Computed values

Ag₂InAlO₄ (#164), self-localized hole / r²SCAN (remark: no self-trapped carrier was found) / self-trapping energy E_ST 0.00 eV
Cu₂MgSnTe₄ (#82), excess electron self-trapped as a small polaron / r2SCAN+rVV10 (remark: no self-trapped carrier was found) / self-trapping energy E_ST 0.00 eV
Ag₂GaBO₄ (#82), excess electron self-trapped as a small polaron / r²SCAN (remark: no self-trapped carrier was found) / self-trapping energy E_ST 0.00 eV
LaSi₂P₆ (#36), excess electron self-trapped as a small polaron / r²SCAN (remark: no self-trapped carrier was found) / self-trapping energy E_ST 0.00 eV
SnGeS₃ (#14), excess electron self-trapped as a small polaron / r2SCAN+rVV10 / self-trapping energy E_ST 0.27 eV / level position below the CBM 1.20 eV / lattice deformation energy 0.93 eV / hopping energy barrier E_hop 0.27 eV
K₅AuP₂ (#194), excess electron self-trapped as a small polaron / r2SCAN+rVV10 (remark: no self-trapped carrier was found) / self-trapping energy E_ST 0.00 eV
Cs₂LiAl₃F₁₂ (#166), self-localized hole / r²SCAN / self-trapping energy E_ST 1.86 eV / trap level above the valence band edge 4.44 eV / lattice deformation energy 2.58 eV / hopping energy barrier E_hop 0.78 eV
BiPO4 (P21/m), self-trapped electron / r²SCAN / self-trapping energy E_ST 0.85 eV / level position below the CBM 2.39 eV / lattice deformation energy 1.54 eV / hopping energy barrier E_hop 0.56 eV